[r2SCAN] Yb4As2O (I4/mmm): V/N = 21.4 A^3/atom
[r2SCAN] Ti3W(PO4)6 (R3), at 300 K: median group velocity of heat-carrying phonons = 1.8 km/s
[r2SCAN+rVV10] NiCoTe4 (P2/m): reflectance at 450 nm = 53 %, reflectance at 550 nm = 58 %, reflectance at 633 nm = 60 %, reflectance at 650 nm = 59 %
[HSE06 + SOC] AgZn2F5 (Cmcm), conduction electrons: S (900 K, doping 1e+18 cm⁻³) = -541 μV K⁻¹, S (900 K, doping 1e+19 cm⁻³) = -344 μV K⁻¹, S (900 K, doping 1e+20 cm⁻³) = -162 μV K⁻¹
[r2SCAN] Mn4Fe2AlPb (I4/mmm) (remark: doubtful): arithmetic mean of the Voigt and Reuss shear moduli = 53.08 GPa, Young's modulus E in the Hill approximation = 132.0 GPa, highest Γ-point phonon frequency of the simulation cell = 291.2 cm-1, ν (Hill average) = 0.243, speed of sound (longitudinal, polycrystalline) = 4.484 km/s, v_t (polycrystal) = 2.612 km/s
[HSE06] KF·2H2O (Pmc21), interstitial F: (1+/0) defect level above the top of the valence band = 1.41 eV, (1+/0) defect level below the bottom of the conduction band = 5.86 eV, (0/1-) defect level above the top of the valence band = 2.13 eV, (0/1-) defect level below the bottom of the conduction band = 5.15 eV
[r2SCAN] ZrTi2Ni (Cmcm): width of the hyperbolic frequency range = 0.00 eV, average interband ε₂ between 800 and 2500 nm = 39
[r2SCAN + SOC] apatite-type Sr5(AsO4)3F, p-type transport (remark: The holes are so heavy that they may hop rather than move in bands, which the calculation assumes): maximum S²σ/τ at 300 K = 4.1 ×10¹⁰ W/(m K² s), maximum S²σ/τ at 600 K = 5.3 ×10¹⁰ W/(m K² s), maximum S²σ/τ at 900 K = 5.2 ×10¹⁰ W/(m K² s)
[r2SCAN+rVV10] Cs2NaTbCl6 (Fm-3m): root-mean-square displacement of Cs along one axis at 0 K = 0.054 Å, root-mean-square displacement of Na along one axis at 0 K = 0.067 Å, root-mean-square displacement of Tb along one axis at 0 K = 0.037 Å, root-mean-square displacement of Cl along one axis at 0 K = 0.072 Å
[r2SCAN+rVV10] Rh2In3 (P-3m1): V/N = 18.9 A^3/atom
[r2SCAN] Ni5Ga6 (Immm) (remark: metallic, and in good metals electrons carry most of the heat): Pugh ratio (K/G) = 2.57, longitudinal sound velocity = 5.31 km/s, shear wave velocity = 2.69 km/s, mean sound speed = 3.01 km/s, characteristic Debye temperature Θ = 385 K, minimal lattice thermal conductivity (k_min) = 1.1 W/m·K
[r2SCAN] BaRuSn4 (I4/mcm): N(E_F) with SOC = 0.22 per eV per atom
[r2SCAN] Mn6BP (C2): net magnetization = 0.00 μB per atom
[r2SCAN] wurtz-stannite AgCd2GaS4, Cd 3d core electrons, reference: cadmium, in space group 194: E_B measured from E_VBM = 404.35 eV, BE shift = -0.85 eV, initial-state BE shift = -1.98 eV, screening contribution to ΔE_B = 1.13 eV
[r2SCAN] La2Pd4GeP3 (P4mm): real permittivity ε′ at 633 nm = 2.3, imaginary part of the dielectric constant at a wavelength of 633 nm = 12
[vdW-DF2] Ti5TaRu6 (Cmmm), -3% biaxial strain in the (100) plane: near-Fermi-level density of states (DOS, window half-width ≈ 0.4 eV) = 0.556 states/eV per atom
[r2SCAN] KCa(CO3)F (P-6m2): √⟨u_c²⟩ of K at 298 K = 0.104 Å, rms displacement of K perpendicular to c at 298 K = 0.129 Å, √⟨u_c²⟩ of Ca at 298 K = 0.082 Å, rms displacement of Ca perpendicular to c at 298 K = 0.095 Å, √⟨u_c²⟩ of C at 298 K = 0.110 Å, rms displacement of C perpendicular to c at 298 K = 0.083 Å
[r2SCAN+rVV10] amorphous (Ta2O5)0.602(Al2O3)0.25(HfO2)0.148 (remark: a learned potential made the glass): c_v (harmonic, 100 K) = 0.133 J g⁻¹ K⁻¹, c_v (harmonic, 150 K) = 0.200 J g⁻¹ K⁻¹, c_v (harmonic, 200 K) = 0.253 J g⁻¹ K⁻¹, c_v (harmonic, 250 K) = 0.295 J g⁻¹ K⁻¹, c_v (harmonic, 300 K) = 0.327 J g⁻¹ K⁻¹, c_v (harmonic, 400 K) = 0.370 J g⁻¹ K⁻¹
[r2SCAN] NdCuSi (P63/mmc): E_f = -0.68 eV per atom
[r2SCAN with HSE06 band edges] Zn3P2S8 (P-4n2), Al on Zn's site, site 4h at 0 0.5 0.02: unpaired-electron count n_unp at a net charge of +1 = 0.00, unpaired-electron count n_unp at a net charge of -1 = 0.00, unpaired-electron count n_unp at a net charge of -2 = 1
[r2SCAN] NaRu2P2 (I4/mmm): average interband ε₂ between 800 and 2500 nm = 15
[r2SCAN] RaPt2S4 (P21/m): non-SOC r2SCAN band gap = 1.45 eV
[PBEsol] RhPO5 (C2/c), neutral vacant O site (site 2 of 3), 28-atom cell, from the pure elements: ΔE_f = 1.91 eV
[r2SCAN+U] Mg(VO)2(PO4)2 (P21/c): electron mass 9° off the c-axis = 1.7 m_0, effective electron mass at 9° to the a* axis = 3.0 m_0